Simulation summary

GGA-PBE predicts that fct CoPt has a total spin moment of 2.22 μB per formula unit.
optB86b-vdW gives 1T-NbS2 a total spin moment of 0.00 μB per formula unit.
HSE gives the silver tantalum telluride Ag3TaTe4 [P-43m, #215] a total spin moment of 0.00 μB per formula unit.
r²SCAN predicts that ZrMnFe [Pm] has a total spin moment of 2.09 μB per formula unit.
r²SCAN gives the gallium rhodium oxide GaRhO3 [P63/mmc, #194] a total spin moment of 0.00 μB per formula unit.
r²SCAN+rVV10 predicts that the copper cobalt chromium telluride CuCoCr2Te6 [P-4m2, #115] (remark: the magnetic order is undecided) has a total spin moment of 5.43 μB per formula unit.
r²SCAN gives the barium uranium lithium sulfide Ba2ULi2S5 [C2/m, #12] (remark: other calculations of this phase find no net moment) a total spin moment of 2.0 μB per formula unit.
TPSS gives FeRh2Pd intermetallic [P4mm, #99] (remark: another spin order may be lower) a total spin moment of 2.86 μB per formula unit.